r²SCAN+U+rVV10 predicts that C4H14N2O10S2V (P-1) has a principal EFG component Vzz at the V site of 5.01 ×10²¹ V/m², a vanadium electric field gradient (EFG) asymmetry parameter of 0.10, an absolute value of eQV_zz/h at the vanadium nucleus of 6.30 MHz and a highest-frequency V NQR line of 1.35 MHz. Boltzmann equation in PET-MAD, on a structure that the potential relaxed and DFT didn't predicts that Hf2(CN2)N2 (P-3m1) (temperature: 300) has a Tr(κL)/3 at 300 K (BTE, ML interatomic potential) of 4.40 W/(m·K), a phonon thermal conductivity in the direction of highest conductivity at 300 K from Boltzmann transport calculations with an ML potential of 4.46 W/(m·K), a lattice thermal conductivity along the least conductive direction at 300 K (BTE, machine-learned potential) of 4.37 W/(m·K), a κph anisotropy ratio (max/min, 300 K, MLFF + BTE) of 1.02, a direction-averaged LTC in the isotopically pure limit at 300 K (MLP-based phonon BTE) of 4.43 W/(m·K) and a mode-averaged relative phonon linewidth ⟨Γ/ω⟩ (MLFF + BTE, 300 K) of 3.24 %. PBEsol + SOC gives In3AuSr (I4mm) a plasma energy ħω_p along a of 5.6 eV and a Drude plasma energy ħω_p in the c direction of 5.1 eV. r2SCAN meta-GGA gives Be4Pt5Ca2 (Fmmm) a free-carrier plasma energy without interband screening of 4.10 eV, a minimum Drude plasma frequency over polarization directions of 2.17 eV, a lowest plasmon energy ħω_pl of 13.25 eV, a −Re(ε)/Im(ε) at a wavelength of 633 nm of 0.67, a percentage of solar radiation absorbed by an opaque slab of 35 % and a T_vis of a 10 nm film of 31 %. DFT (PBEsol) gives NaAl2BiO6 (R3) (remark: doubtful) a direction-averaged optical dielectric constant of 5.237 and a n_avg (long-wavelength limit, mean over directions) of 2.288. r²SCAN+U predicts that Cu2Mn3SnP6O24 (P1) has a theoretical smallest direct gap of 0.39 eV and a bandgap calculated with spin–orbit coupling (SOC) of 0.39 eV. the study of adsorption in the RPA (on RPBE's orbitals and structures) gives the (001) surface of AlRu2GeSi (P4/mmm) (sites: 2) an energy of on-top CO relative to the most favourable alternative site in the random-phase approximation of 0.20 eV. r2SCAN meta-GGA gives YZrPt2 (Amm2) an atomic volume of 20.4 Å³ per atom. r2SCAN meta-GGA gives SnCuYSe3 (P21/m) a number of electrons in occupied 4p states per Se atom of 4.7 and an occupied Se 4p band center relative to the valence band maximum of -2.93 eV. r²SCAN+U gives NiKO2 (C2/m) an atomic volume of 17.2 Å³ per atom. HSE06 + SOC gives Sc2Te3 (P-31c) an intrinsic carrier density at 300 K of 5.7e+14 cm⁻³, an intrinsic carrier density at 600 K of 3.7e+17 cm⁻³ and an intrinsic carrier density at 900 K of 4.1e+18 cm⁻³. r2SCAN meta-GGA predicts that Zn2Ni3Sr2 (C2/m) has a compression modulus of 57 GPa. r2SCAN meta-GGA predicts that RbH3 (R3m) has a theoretical smallest direct gap of 3.85 eV. r2SCAN meta-GGA predicts that Al3AgAs2Se2 (P-4m2) has a powder d_eff of 11.0 pm/V, a max. d_SHG (all polarizations parallel) of 15.1 pm/V and a Miller's delta of 0.050 pm/V. r2SCAN meta-GGA gives PtFe3P4 (Pm) a shear modulus μ of 110 GPa, a Young modulus of 279 GPa, a transverse contraction ratio of 0.27, a crystallographic density Dx of 8.30 g/cm^3, a modulus of hydrostatic compression of 200 GPa and a Ranganathan–Ostoja-Starzewski anisotropy index of 0.22. r²SCAN+U gives VRhOF4 (P-1) a crystallographic density Dx of 4.98 g/cm^3 and an E_compound − E_competing phases of 31 meV per atom. r²SCAN and r²SCAN+rVV10 predicts that Sr2OTe (P4/nmm) has a highest longitudinal-optic (LO) polar mode frequency of 471 cm^-1. DFT (PBEsol) gives Zn2CdBeSe4 (R3m) a minimum optical phonon frequency ω_min at the Γ point (imaginary modes negative) of 32.89 cm^-1. r²SCAN+rVV10 predicts that CuYOSe (P4/nmm) (external pressure of 10 GPa) has an atomic volume of 14.8 Å³ per atom. r²SCAN+U gives CrGa2O5 (Cc) (remark: the magnetic order is undecided) a net magnetization of 0.25 μ_B/atom. r²SCAN+rVV10 shifted to the HSE06 gap predicts that AgSrSb (P63/mmc) has a refractive index extrapolated to infinite wavelength of 3.49, a high-frequency dielectric constant ε∞ of 12.2, an index of refraction n for 589 nm light of 4.45, a long-wavelength birefringence of 0.535, a Δn(589 nm) of 0.227 and a direct absorption onset at α = 1 μm⁻¹ of 1.02 eV. r²SCAN+rVV10 gives the (001) surface of SnCd2GeAs4 (I-4) (terminated by 2 As, with CdGe beneath and, on the other side, CdSn-terminated, with 2 As beneath) a γ_avg of 0.88 J/m² and a directionally averaged mean tensile surface stress f of 1.0 N/m. DFT (PBEsol) predicts that Ga2S2Se (I41md) has an atomic volume of 24.4 Å³ per atom. r2SCAN meta-GGA predicts that NpCa2NaO6 (R3) has an average Bader volume per Na atom of 8.3 Å³, an average Bader volume per Ca atom of 12.5 Å³, an average Bader volume per Np atom of 13.3 Å³ and an average Bader volume per O atom of 16.3 Å³. DFT (PBEsol) gives the point defect P_Se (3-fold site) in a sheet of Ta2PtS2Se4 (25% P substitution) a density of states within about 0.4 eV of the Fermi energy of 0.365 states/eV per atom. r2SCAN meta-GGA predicts that Cu2YGeSi (I4mm) has an average Bader volume per Y atom of 15.2 Å³, an average Bader volume per Cu atom of 14.1 Å³, an average Bader volume per Ge atom of 19.9 Å³ and an average Bader volume per Si atom of 17.2 Å³. r²SCAN shifted to the HSE06 gap predicts that KCu2P (I41/amd) has a theoretical E_onset − Eg of 0.00 eV, a direct absorption onset at α = 10 μm⁻¹ of 1.85 eV, an optical absorption coefficient for vertical transitions at a wavelength of 589 nm of 30 per μm and an ideal solar cell efficiency η (thickness L = 0.5 μm, direct absorption) of 32.8 %. r2SCAN meta-GGA gives Ni3Sc2Sr (P4/mmm) a ΔHf of -0.22 eV atom⁻¹. MACE-MPA-0 (machine-learned potential) gives RuTiZrBa3O9 (Amm2) (remark: without LO-TO splitting) a highest Γ-point phonon frequency of 708 cm^-1. r2SCAN meta-GGA gives a neutral Ag vacancy in Y3Ag2Al7 (R-3m) (Ag-rich) an E_f (unrelaxed) of 1.11 eV and a net moment change of 0.0 μ_B. r²SCAN+rVV10 predicts that a cubic LuMg (111)/hexagonal perovskite Ba5Nb4O15 (0001) stack (remark: this method failed a lab check: work of separation) has a work per unit area to separate the interface into two free surfaces of 2.57 J/m². r²SCAN+rVV10 gives C13H13F2NO5 (P-1) an effective hole mass at 9 degrees from the direction perpendicular to the a–c plane of 7.6 m₀ and a mh* (6° from a) of 10 m₀.